Simulation summary

Compound, Symmetry, Method, Magnetic moment [μB/atom]
NiFe2I8, C2/m, r2SCAN+U+rVV10, 0.00
MgGeAs2, I-42d, r2SCAN+rVV10, 0.00